{"formula": "Ga2AlNAs2", "sg": "#119", "xc": "r²SCAN", "enthalpy of formation [eV per atom]": -0.3}
{"formula": "Sc2Pt2GaGe3 (scandium platinum gallium germanide)", "sg": "#8", "xc": "r²SCAN", "interband contribution to ε_2 at 3 eV": 16, "interband contribution to ε_2 at 5 eV": 10}
{"formula": "Y2BiIrO8 (yttrium bismuth iridium oxide)", "sg": "#65", "case": "at 600 kelvin", "xc": "r²SCAN", "κ_L,a [W/(m·K)]": 6.2, "κ_L along b [W/(m·K)]": 4.4, "LTC along the c-axis [W/(m·K)]": 8.8}
{"formula": "HfZrTiRuN4", "sg": "#10", "case": "under biaxial strain of +4.5% in the (001) plane", "xc": "PBEsol", "V/N [Å³ per atom]": 11}
{"formula": "Nb4AlC3", "sg": "P63/mmc", "xc": "r2SCAN + SOC", "remark": "The undoped crystal's own electrons and holes change the coefficient by 10 μV/K or more up to 10²¹ per cm³ at 300 K, up to 10²¹ at 600 K and up to 10²¹ at 900 K, and the second set's often at heavier doping and lower temperature too. Those values, of which some even have their sign reversed, hang on the overlap, and on giving electrons and holes the same relaxation time. r2SCAN can close a real gap. HSE06 gives these bands no gap", "undoped thermopower at 300 K with ∇T along a [μV/K]": -12, "undoped thermopower at 600 K with ∇T along a [μV/K]": -24, "undoped thermopower at 900 K with ∇T along a [μV/K]": -34}
{"formula": "Sc3WZn2", "sg": "P4/mmm", "xc": "HSE12s", "remark": "doubtful: it relaxed to a cell whose proportions differ from the given one's by over 8%", "calculated E_g [eV]": 0.0}
{"formula": "KGdTe2 (potassium gadolinium telluride)", "sg": "#166", "case": "at 300 kelvin", "xc": "r2SCAN+rVV10", "cutoff frequency for 50% of the phonon heat transport in 100 nm grains [1/cm]": 55, "cutoff frequency for 90% of the phonon heat transport in 100 nm grains [1/cm]": 110}
{"formula": "Ruddlesden-Popper F7K3Zn2", "case": "Zn-on-K antisite defect, 4e (0, 0, 0.18)", "xc": "HSE06", "(+/-) CTL above the VBM [eV]": 4.65, "(+/-) CTL below the CBM [eV]": 1.98}
{"formula": "Y-Sc-In compound Y5ScIn6", "sg": "#71", "xc": "r²SCAN", "⟨q_Bader⟩(Y) [e]": 1.39, "⟨q_Bader⟩(Sc) [e]": 1.34, "⟨q_Bader⟩(In) [e]": -1.38}
{"formula": "Tl2S5 (thallium sulfide)", "sg": "#19", "xc": "r2SCAN+rVV10 shifted to the HSE06 gap", "long-wavelength index of refraction": 2.63, "high-frequency relative permittivity": 6.92, "refractive index at a wavelength of 589 nm": 2.92, "optical birefringence (λ → ∞)": 0.113, "Δn at 589 nm": 0.142, "absorption threshold for vertical transitions at α = 1 μm⁻¹ [eV]": 2.56}
{"formula": "Ca-Au-Sn compound Ca3Au9Sn2", "sg": "#12", "case": "(001) face, thickness t = 13.4 Å", "xc": "r²SCAN", "calculated E_g [eV]": 0.0}
{"formula": "Sc-Zr compound ScZr", "sg": "#187", "xc": "r²SCAN", "net spin moment [μB per atom]": 0.1}
{"formula": "Ca4Ga3Ge (calcium gallium germanide)", "sg": "#25", "xc": "r²SCAN", "maximum ρλ over the transport axes [×10⁻¹⁶ Ω m²]": 49.6}
{"formula": "Nb10Ge6S", "sg": "#162", "xc": "r²SCAN", "bare conduction-electron plasma energy E_p [eV]": 2.80, "unscreened plasma energy (minimum over polarisation directions) [eV]": 2.72, "lowest bulk plasmon energy [eV]": 20.44, "plasmonic figure of merit −ε′/ε″ at 633 nm": 0.18, "absorptance averaged over the solar spectrum in the opaque limit [%]": 40, "T_vis of a 10 nm film [%]": 24}
{"formula": "La4Ag3In", "sg": "R-3m", "xc": "r²SCAN", "remark": "metallic, and in good metals electrons carry most of the heat", "B/G": 3.54, "longitudinal sound velocity [km/s]": 3.18, "v_t [km/s]": 1.44, "Debye sound velocity v_D [km/s]": 1.62, "Debye temp. [K]": 158, "minimum phonon thermal conductivity [W/(m·K)]": 0.36}
{"formula": "CaCdAl8O14", "sg": "C2", "xc": "LDA", "enthalpy of formation [eV per atom]": -3.2}
{"formula": "VCo6Si (vanadium cobalt silicide)", "sg": "#123", "xc": "r²SCAN", "CIELAB lightness": 84, "CIE 1976 a* coordinate": -2, "yellowness (b*)": 5, "colour coordinate C* (CIELAB)": 5}
{"formula": "Sc4Ga2O (scandium gallium oxide)", "sg": "#11", "xc": "r²SCAN", "electronic density of states at the Fermi level N(E_F) [per eV per atom]": 0.31}
{"formula": "monoclinic SiAs", "sg": "#12", "xc": "r2SCAN+rVV10", "remark": "without LO-TO splitting", "highest Γ-point phonon frequency [1/cm]": 520}
{"formula": "Tb3NiSi2 (terbium nickel silicide)", "sg": "#62", "xc": "r²SCAN", "principal component of the electric field gradient at the nickel site [×10²¹ V/m²]": 7.93, "asymmetry parameter of the electric field gradient at Ni": 0.45, "magnitude of C_Q(Ni) [MHz]": 31.1, "highest nuclear quadrupole resonance frequency of nickel [MHz]": 16.0}
{"formula": "YCu2In", "sg": "Pmma", "xc": "r²SCAN", "enthalpy of formation [eV per atom]": -0.4}
{"formula": "Ni-Pt compound Ni4Pt", "sg": "#74", "xc": "r²SCAN", "maximum ρλ over the transport axes [×10⁻¹⁶ Ω m²]": 11.2, "current spin polarization [%]": 48}
{"formula": "PaGeSe3", "sg": "#26", "xc": "r2SCAN+rVV10", "E_hull [meV atom⁻¹]": 90, "cohesive energy [eV per atom]": 4.81, "mass per unit volume [g/cm^3]": 6.28, "ΔE_f with SOC [eV per atom]": -1.009}
{"formula": "Ba3CmSe7", "sg": "#44", "xc": "r2SCAN+rVV10", "barycentre of the filled part of the Se 4p band referenced to the Fermi energy [eV]": -1.78}